Computed values

DFT-r2SCAN gives Li₂BaAs₂ in I4/mmm, No. 139 a volume of the unit cell of 220.6 Å³, a number of formula units Z of 2 and a volume per atom of 22.06 Å³. MACE-MPA-0 (machine-learned potential) gives Mo₇Co₆ in R3̄m, No. 166 a unit cell volume (hexagonal axes) of 508.5 Å³ and a number of formula units Z of 3. DFT-PBE gives Ti₂WNbRu₄ in Pmmm, No. 47 a unit cell volume of 120.2 Å³ and a number of atoms in the cell of 8. r2SCAN-L predicts that Ti₂SiGe in Cmmm, No. 65 has a volume of the unit cell of 122.6 Å³ and a number of atoms in the cell of 8.